Calculated properties

* Ni3C [P6322]: DFT-r2SCAN interband ε2 (3 eV) 14, interband ε2 (5 eV) 7.7
* TiGeSi [Cmcm]: DFT-r2SCAN elastic constant (C44) 109 GPa, elastic constant (C55) 121 GPa, elastic constant (C66) 89.5 GPa
* In<sub>2</sub>GaAlN<sub>4</sub> [Imm2], +2% (001) biaxial strain: DFT-r2SCAN electron effective mass 0.15 m_e
* SrY<sub>2</sub>Al<sub>9</sub> [R-3m]: DFT-r2SCAN states at the Fermi level 0.36 per eV per atom
* monolayer MoSSe (S side down) on Hf(0001): r²SCAN+rVV10 unrelaxed work of separation 3.396 J/m², spacing 1.742 Å, work function of the contact 4.510 eV, change of vacuum level on adding the sheet -0.188 eV
* Cu<sub>2</sub>NiTi<sub>3</sub>(PO<sub>4</sub>)<sub>6</sub> [P1]: r²SCAN+U electrons per atom (filled shells, Cu 3d) 9.1, band centre from the valence band top (filled shells, Cu 3d) -4.07 eV, electrons per atom (filled shells, Ni 3d) 8.2, band centre from the valence band top (filled shells, Ni 3d) -1.64 eV, electrons per atom (filled shells, Ti 3d) 1.9, band centre from the valence band top (filled shells, Ti 3d) -4.45 eV
* ZnMnTeO6 [P-31c], at 300 K: r²SCAN+U median speed (heat carriers along the worst direction) 2.0 km/s, median lifetime (heat carriers along the worst direction) 8.6 ps
* YNi<sub>5</sub>Si<sub>3</sub> [Pnma]: DFT-r2SCAN states at the Fermi level 0.44 per eV per atom
* CuNiS<sub>4</sub> [C2/c]: DFT-r2SCAN mean spins with what they induce (Ni) 0.77 μB
* Mg<sub>2</sub>Zn<sub>2</sub>Te<sub>3</sub>Se [Pm]: PET-OMat-S+D3(BJ) (machine-learned potential) formation energy -0.66 eV/atom
* Hg<sub>2</sub>GeO<sub>4</sub> [Fddd], Hg-site Li (Li<sub>Hg</sub>), Δμ from equilibrium with the host's decomposition products: r²SCAN+rVV10 with HSE06 band edges (remark: further charges may be stable) formation energy with Fermi level at valence band top (charge 0) 1.95 eV, formation energy with Fermi level at valence band top (charge -1) 2.81 eV
* Ca<sub>3</sub>Zn<sub>2</sub>Bi<sub>4</sub> [C2/m]: r²SCAN+rVV10 elastic constant (C11) 65.3 GPa, elastic constant (C12) 22.2 GPa, elastic constant (C13) 20.6 GPa, elastic constant (C22) 79.4 GPa, elastic constant (C23) 41.3 GPa, elastic constant (C33) 54.7 GPa
* Y<sub>6</sub>BiP<sub>3</sub>Se<sub>2</sub> [C2/m]: DFT-r2SCAN reflectance (450 nm) 31 %, reflectance (550 nm) 27 %, reflectance (633 nm) 26 %, reflectance (650 nm) 26 %
* amorphous Ga<sub>2</sub>Ti<sub>2</sub>O<sub>7</sub> on top of GaN: dielectric-dependent PBE0 (remark: a learned potential made the glass) calculated insulator gap 5.362 eV
* Zr<sub>3</sub>RhAl<sub>3</sub>Ge<sub>2</sub> [P-62m]: mBEEF formation energy -0.82 eV/atom
* Sr<sub>2</sub>V(PO<sub>4</sub>)<sub>3</sub> [C2/c]: DFT-r2SCAN distance to the next valence band 0.00 eV